DFT results

At the r2SCAN level, Sn substituting for In in Mg5Zn2In (Fmmm) (1 in 4) (remark: doubtful: the k-mesh, or the interpolation on it, may be too coarse) shows an a of 9.880 angstrom and a lattice constant b of 10.20 angstrom.
At the AM05 level, rhombohedral Sb<sub>2</sub>Te<sub>3</sub> (R-3m) (remark: from a calculation that gave no moduli) shows a second-order elastic constant C<sub>11</sub> of 58.7 GPa, a second-order elastic constant C<sub>12</sub> of 13.8 GPa, a second-order elastic constant C<sub>13</sub> of 2.3 GPa, a second-order elastic constant C<sub>33</sub> of -0.1 GPa, a second-order elastic constant C<sub>44</sub> of 5.0 GPa and a second-order elastic constant C<sub>66</sub> of 22.5 GPa.
According to r2SCAN, the cesium scandium selenide Cs<sub>3</sub>ScSe<sub>3</sub> (C2/m) has a mean atomic volume of 42 Å3/atom.
According to r2SCAN+rVV10, Sr2U(SeH)Se4 (Cmc21) has a distance to the convex hull of 42 meV atom⁻¹, a cohesive energy of 4.42 eV atom⁻¹, a density ρ of 5.74 g cm⁻³ and a formation energy with SOC of -1.567 eV atom⁻¹.
At the mBEEF level, the hafnium zirconium titanium nitride HfZr<sub>2</sub>TiN<sub>4</sub> (Pmm2) (remark: doubtful: it includes the strain energy of another functional's geometry) shows a formation enthalpy of -1.8 eV atom⁻¹.
At the r2SCAN+U level, Co1 O7 P2 Ra1 (P-1) shows a density of states effective mass for electrons of 23 mₑ, a CB effective density of states at 300 K of 2.8e+21 cm⁻³, an energy of the next same-spin conduction band above the lowest conduction band of 0.06 eV, an effective hole mass for density of states calculations of 16 mₑ, a valence band effective density of states N<sub>v</sub> at 300 K of 1.6e+21 cm⁻³ and an energy separation to the next valence band of the same spin of 0.07 eV.
According to r2SCAN, C2 S1 Sb1 V4 (P-6m2) has an AFM–PM transition temperature T<sub>N</sub> of 160 K, a mean-field transition temperature T<sub>MF</sub> of 262 K, a Curie–Weiss temperature of 73 K, a bandwidth of the spin-wave dispersion of 352 meV and a min. magnon speed of 28 km s⁻¹.
According to r2SCAN, the zirconium nickel phosphide Zr<sub>2</sub>NiP (Amm2) has an electronic DOS at the Fermi energy of 0.68 per eV per atom.
According to r2SCAN with HSE06 band edges, Ga<sub>i</sub> in gallium aluminum oxide GaAlO<sub>3</sub> (Pna2<sub>1</sub>) (in the growth limit that most favours this defect) has a formation energy (E<sub>F</sub> = E<sub>g</sub>/2) of 0.30 eV.
According to PBEsol, the potassium hafnium tungsten oxide K<sub>2</sub>HfWO<sub>6</sub> (Fm-3m) has an average high-frequency dielectric constant of 5.347, an average lattice thermal conductivity at 300 K of 11.04 W/m-K, an average κ<sub>L</sub> at 300 K (isotopically pure) of 11.15 W/m-K, an orientationally averaged refractive index in the long-wavelength limit of 2.312 and an extraordinary minus ordinary refractive index of 0.000.
At the r2SCAN level, the titanium nitride Ti<sub>29</sub>N<sub>32</sub> (Pmm2) shows a mean atomic volume of 10 Å3/atom.
At the r2SCAN level, intermetallic La<sub>3</sub>Pd<sub>2</sub>Au (R-3c) shows a magnitude of the Pd quadrupole coupling constant of 131 MHz and a max. NQR freq. (Pd) of 39.3 MHz.